First-principles data

[PBEsol + spin-orbit coupling] Ga6IrSr (P4/mmm): SC gap = 0.14 meV, λL = 49 nm, SC coherence length (ξ) = 720 nm, electronic heat capacity coefficient renormalised by electron-phonon coupling = 9.6 mJ/(K² mol of formula units), D(EF) including both spins = 0.34 per eV per atom, ħω_p = 5.0 eV
[r2SCAN] CrFeNi2 (P4/mmm): plasma energy = 3.57 eV, RMS Fermi velocity = 3.11 ×10⁵ m/s, electrical resistivity times electron MFP = 13.2 ×10⁻¹⁶ Ω m², lowest plasma frequency ωp = 2.28 eV, Drude plasma energy (maximum over directions) = 4.06 eV, resistivity–mean free path product along the best axis = 10.3 ×10⁻¹⁶ Ω m²
[r2SCAN+U] NiPdO3 (Imm2): Ni–O nearest-neighbor distance = 2.01 Å, Pd–O nearest-neighbor distance = 2.02 Å
[PET-MAD scaled to r2SCAN, in a cluster expansion on structures that the potential relaxed and DFT didn't] CuIn2PS2 (I-4m2), pair: Cu In: order–disorder Tc (MLIP cluster expansion, rescaled to DFT) = 1530 K, degree of antisite disorder at T = 1000 K from an ML-potential cluster expansion rescaled to DFT = 17.2 %, ordering energy ΔE_ord (CE of a machine-learned interatomic potential, with scaling to DFT) = 69 meV per atom
[r2SCANh] gamma-trigermanium tetranitride (Fd-3m): computed E_gap = 3.43 eV
[r2SCAN+rVV10 and r2SCAN] ordered Mg0.5Cd0.5Te0.75Se0.25 (C2): dimensionless Fröhlich coupling strength for electrons = 0.516, polaronic binding energy of a conduction electron = 13 meV, electron-polaron mass m_pol = 0.18 m₀, Fröhlich α (holes) = 1.01, polaron binding energy for holes = 26 meV, mean polar LO phonon energy = 26 meV
[HSE06 + spin-orbit coupling] IN3Rb2 (P4/mbm), p-type carriers: peak thermoelectric power factor per relaxation time at 300 K = 32 ×10¹⁰ W/(m K² s), peak thermoelectric power factor per relaxation time at 600 K = 51 ×10¹⁰ W/(m K² s), peak thermoelectric power factor per relaxation time at 900 K = 57 ×10¹⁰ W/(m K² s)
[r2SCAN] Cu9NdSn4 (I4/mcm): volume = 16.1 A^3/atom
[r2SCAN+rVV10+SOC] 14H-plumbous iodide, two-dimensional (2D) nanosheet, 2-layer: surface electron affinity (EA) = 4.38 eV
[PET-OMat-S (machine-learned potential)] CuHfNb (P4/nmm): elastic constant C44 = 40.90 GPa, Voigt-Reuss-Hill Poisson ratio ν_VRH = 0.343, vL (polycrystal) = 4.277 km s⁻¹, aggregate shear-wave velocity VS = 2.092 km s⁻¹, Debye characteristic temperature from elastic data = 270.1 K
[r2SCAN] clinopyroxene CaGe2O6Zn, T = 600 K: lattice component of thermal conductivity (κl) = 2.4 W m⁻¹ K⁻¹, lattice thermal conductivity κl in the absence of isotopic disorder = 2.4 W m⁻¹ K⁻¹, phonon thermal conductivity κph in grains of size 100 nm = 2.1 W m⁻¹ K⁻¹, lattice thermal diffusivity = 0.75 mm²/s, volumetric specific heat at constant volume = 3.18 MJ/(m³ K), anharmonic linewidth/frequency (heat-capacity-weighted, %) = 5.3
[the study of doping limits (r2SCAN+rVV10, against HSE06's band edges)] InMgPTe (Pmn21): p-type Fermi level limit above Ev = 0.62 eV, n-type pinning energy below the CBM = 0.04 eV, lower of the n-type and p-type doping limits = 0.04 eV
[HSE06] BiInSe6Zn3 (R3): volume = 27.4 A^3/atom
[r2SCAN] Y4PtAl3 (Pmm2): net magnetic moment μ = 0.05 μB per atom
[MACE-MPA-0 (machine-learned potential)] Ru3Sb2Ti2 (R3m): formation energy = -0.58 eV per atom
[r2SCAN+rVV10] CdP4O11 (P-1): volume = 13.1 A^3/atom
[r2SCAN+U] Mn5O24P6V (P1): average Bader volume per Mn atom = 9.1 Å³, average Bader volume per V atom = 6.7 Å³, average Bader volume per P atom = 2.8 Å³, average Bader volume per O atom = 15.1 Å³
[r2SCAN] Ge2LaV2 (I4/mmm): interband ε2 at 3 eV = 12, interband ε2 at 5 eV = 9.5
[r2SCAN+SOC] LaAgPt2Al2 (Cccm) (remark: doubtful): electronic DOS in a window of about ±0.4 eV centered on the Fermi energy = 0.503 states/eV per atom
[r2SCAN+rVV10] Br6NaRe (C2/m): net magnetic moment μ = 0.25 μB per atom
[r2SCAN] Mn5Sn7 (I4mm): formation energy = 0.04 eV per atom
[r2SCAN] ThTaN3 (Pm-3m): B0 = 259 GPa
[r2SCAN+U] Eu2F8U (I4/mmm): crystallographic density Dx = 6.16 g/cm3
[a learned potential, on a structure that the potential relaxed and DFT didn't] CaRhTe3 (P21/c): V_MLIP (MLIP-relaxed geometry, not DFT-relaxed) = 27.64 A^3/atom, E_f (MLIP energy and geometry, not DFT-relaxed) = -0.916 eV per atom, machine-learned force field energy above the hull of competing phases (MLFF-optimised geometry, not optimised by DFT) = 129 meV per atom
[r2SCAN] As2LaNi (P21/m), NM calculation: crystallographic density Dx = 6.99 g/cm3, cohesive energy of the solid = 4.58 eV per atom, density of states at the Fermi level = 0.816 per eV per atom
[r2SCAN] LiAsF6 (R-3), self-trapped electron: self-trapping energy = 1.91 eV, energy level below the conduction band minimum = 4.31 eV, energy cost of the lattice distortion = 2.40 eV, hopping activation energy Ea = 0.92 eV
[r2SCAN with HSE06 band edges] ordered Sr2.5Ca0.5AlO4F (Fmm2), V_Sr defect, defect on 8d at 0.17, 0, 0.34, under the growth conditions where it forms most easily (remark: further charges may be stable): midgap formation energy = -0.76 eV
[rigid-ion Morse (force field)] Mg3O5Sr2 (Immm), under uniaxial strain of +0.8% in the [001] direction (remark: without LO-TO splitting): highest optical phonon frequency at Γ = 625 cm^-1
[r2SCAN+U] Mn2O6Pa (I4/mmm): EFG Vzz (Mn) = -6.97 ×10²¹ V/m², manganese electric field gradient (EFG) asymmetry parameter = 0.00, magnitude of CQ(Mn) = 55.6 MHz, highest-frequency Mn NQR line = 16.7 MHz
[r2SCAN+rVV10] H2MnTe2 (C2/m): net magnetic moment μ = 0.62 μB per atom
[PBEsol] iron pernitride (FeN2) (Pnnm): crystallographic density Dx = 6.312 g/cm3, ⟨dNN⟩ = 1.522 Å, unit-cell edge length a = 3.823 Å, b lattice parameter = 4.565 Å, length of lattice vector c = 2.528 Å, mean distance between the iron site and the 6 closest atoms = 1.934 Å
[r2SCAN] Gd2Ge4Ti3 (Pnma): Gd magnetic moment = 7.12 μB